Calculations on Ti2Rh4Zn3 in P-3m1 with r2SCAN meta-GGA yield an energy above hull of 71 meV/atom, a cohesive energy of 4.65 eV/atom, a states at Fermi level of 0.41 per eV per atom, an unenhanced Sommerfeld coefficient of 8.64 mJ/(mol K²) and a density of 9.33 g/cm³. With r2SCAN+rVV10, we obtain for Ba2SiTe2Se2 in P21/m, #11 a vibrational entropy (50 K) of 59.5 J/(mol K), a vibrational entropy (100 K) of 136.5 J/(mol K), a vibrational entropy (200 K) of 236.6 J/(mol K), a vibrational entropy (298 K) of 301.0 J/(mol K), a vibrational entropy (600 K) of 420.0 J/(mol K) and a vibrational entropy (1000 K) of 508.2 J/(mol K).